DFT results

crystal & space group & functional & remark & result \\
\hline
Ba2SrUO6 & Fm-3m & DFT (r2SCAN) & - & total magnetic moment 0.00 μB per formula unit \\
ZrCu2P2 & P-3m1 & r2SCAN+rVV10 & - & net magnetic moment per formula unit 0.00 μB \\
MgIn$_{2}$Se$_{4}$ (magnesium indium selenide) & I-4 & DFT (r2SCAN) & - & magnetic moment per formula unit 0.00 μB \\
Bi$_{2}$FeO$_{6}$Ru & R3 & DFT (PBE) & another spin order may be lower & magnetic moment 3.81 μB/formula unit \\